First-principles data

r2SCAN meta-GGA predicts that RhPt2B (Cm) has a reflectance (450 nm) of 56 %, a reflectance (550 nm) of 61 %, a reflectance (633 nm) of 65 % and a reflectance (650 nm) of 66 %.
r2SCAN meta-GGA predicts that LiBa$_2$AlSi$_2$ (Ibam, No. 72) has a reflectance (450 nm) of 48 %, a reflectance (550 nm) of 46 %, a reflectance (633 nm) of 45 % and a reflectance (650 nm) of 45 %.
r2SCAN+rVV10 gives La4AsPTe2 (P2/m) a reflectance (450 nm) of 28 %, a reflectance (550 nm) of 27 %, a reflectance (633 nm) of 21 % and a reflectance (650 nm) of 19 %.
r2SCAN meta-GGA predicts that Zn2Ga2Al3 (C2/m) has a reflectance (450 nm) of 90 %, a reflectance (550 nm) of 89 %, a reflectance (633 nm) of 87 % and a reflectance (650 nm) of 87 %.
r2SCAN meta-GGA gives Mg$_2$Rh$_3$Te (P$\bar{3}$m1, No. 164) a reflectance (450 nm) of 47 %, a reflectance (550 nm) of 52 %, a reflectance (633 nm) of 51 % and a reflectance (650 nm) of 51 %.
r2SCAN meta-GGA predicts that BaPtAgSn$_2$ (P4/nmm, No. 129) has a reflectance (450 nm) of 41 %, a reflectance (550 nm) of 58 %, a reflectance (633 nm) of 61 % and a reflectance (650 nm) of 61 %.
r2SCAN meta-GGA gives Au$_5$In$_2$Sb$_2$ (P$\bar{1}$, No. 2) a reflectance (450 nm) of 77 %, a reflectance (550 nm) of 80 %, a reflectance (633 nm) of 82 % and a reflectance (650 nm) of 82 %.
r2SCAN meta-GGA predicts that TaCuGaAl (Pmmm, No. 47) has a reflectance (450 nm) of 47 %, a reflectance (550 nm) of 47 %, a reflectance (633 nm) of 46 % and a reflectance (650 nm) of 47 %.